DFT results

1. tetragonal scheelite BiO4V, vanadium self-interstitial: HSE (5+/4+) transition level above the valence band 1.17 eV, (5+/4+) transition level below the conduction band 2.11 eV, (4+/3+) transition level above the valence band 1.64 eV, (4+/3+) transition level below the conduction band 1.65 eV, (3+/2+) triple donor level above the valence band 1.91 eV, (3+/2+) triple donor level below the conduction band 1.38 eV
2. O2SeY2 (No. 139): r²SCAN clamped-ion permittivity ε_∞ computed with the r2SCAN functional 5.53
3. Al2GaN3 (No. 9), silicon-for-aluminum substitution (SiAl), site 4a at 0.5 0.08 0.5: DD-RSH-CAM (+/0) donor level above the valence band 5.27 eV, (+/0) donor level below the conduction band 0.07 eV
4. hcp Tc(10-10) slab, outermost layer Tc, subsurface Tc: r²SCAN specific surface energy 2.7 J m⁻²
5. Co2P2O7 (P-1): PBEsol+U (remark: without LO-TO splitting) ω_max(Γ) 1108 cm⁻¹
6. orthorhombic O12W3Y2, electrons: HSE maximum PF/τ at room temperature 7.6 ×10¹⁰ W/(m K² s), maximum PF/τ at 900 K 9.9 ×10¹⁰ W/(m K² s)
7. AgUBr5 (C2/c): r²SCAN+rVV10 zz component of the Ag electric-field-gradient tensor in its principal axis system -12.8 ×10²¹ V/m², EFG asymmetry (Ag) 0.05
8. Hf2Rh9Ti (No. 164): PET-OMAD-S (machine-learned potential) second-order elastic constant C44 98.59 GPa, ν_H 0.280, polycrystalline longitudinal elastic wave velocity v_l 5.396 km s⁻¹, speed of sound (shear waves, polycrystal) 2.981 km s⁻¹, elastic Debye temperature θ_D 406.6 K
9. AsO2 (No. 62), at 300 K: r²SCAN+rVV10 force from third-order IFCs as % of that from second-order IFCs at classical thermal displacements 15, 4ph percentage of the scattering rate of heat-carrying modes 17, percent of lattice heat conduction due to interband phonon tunneling 11
10. Y2CoRuO6 (P21/c): r²SCAN+U m_e* 4.50 m_0
11. rock-salt MnO (No. 225): B3LYP formation energy from the elements -2.0 eV per atom [experiment: formation enthalpy = -92 kcal/mol (manganosite, 298 K)]
12. Y2ZnCrO6 (P-1): r²SCAN + spin-orbit coupling anisotropy constant K 0.051 MJ/m³, magnetic anisotropy energy (MAE) 0.035 meV per magnetic atom, spin magnetization 0.21 T
13. HgCdAsBr (Pmma): r²SCAN+rVV10 and r²SCAN centre of the most intense infrared absorption band 242 cm⁻¹, integrated intensity of the strongest infrared absorption band 80.3 km/mol, total infrared intensity 358 km/mol, ω_LO,max 253 cm⁻¹
14. AgMnS2 (No. 12): HSE calculated E_gap 0.0 eV
15. hexagonal La2O2S (P-3m1), electrons: HSE06 + spin-orbit coupling peak thermoelectric power factor per relaxation time at room temperature for a thermopower magnitude of 100 μV/K or more 9.0 ×10¹⁰ W/(m K² s)
16. AsBaF5 (No. 2): r²SCAN Fröhlich polaron constant α of conduction electrons 11.4, hole Fröhlich parameter α_h 19.7, average ħω_LO 38 meV
17. Co4CuIn (F-43m), spins tetrahedral: GGA-PBEsol magnetic moment per atom 0.0 Bohr magnetons per atom
18. NbO8Ti3(10-2) slab (No. 10), outermost layer O, subsurface O and Ti3NbO4: r²SCAN+U average surface stress (f_xx + f_yy)/2 (positive in tension) 1.3 N/m
19. BH6N (No. 31): r²SCAN+rVV10 shifted to the HSE06 gap long-wavelength limit of the optical refractive index n_∞ 1.54, high-frequency dielectric constant 2.37, index of refraction at 589 nm 1.55, double refraction at long wavelengths 0.061, birefringence at 589 nm 0.065, reciprocal dispersive power 57
20. As8Ga7In (No. 216), carbon-for-arsenic substitution (CAs), site 16e at 0.13 0.13 0.13: HSE (0/−) acceptor level above the valence band 0.03 eV, (0/−) acceptor level below the conduction band 1.02 eV
21. C11H10Cl2CuIN2S2(1-10) slab (No. 2), outermost layer H, subsurface HI: r²SCAN+rVV10 average surface stress (f_xx + f_yy)/2 (positive in tension) 0.0 N/m
22. HfN3Zr2 (No. 71): r²SCAN+D3(BJ) volume 12 Å³ per atom
23. Ag3Bi7S12 (No. 12): r²SCAN mean Bader effective charge Q_B of Ag 0.48 e, mean Bader effective charge Q_B of Bi 1.35 e, mean Bader effective charge Q_B of S -0.91 e
24. Al3As2P (No. 119): r²SCAN length of lattice vector a 3.966 Å, unit-cell edge length c 16.82 Å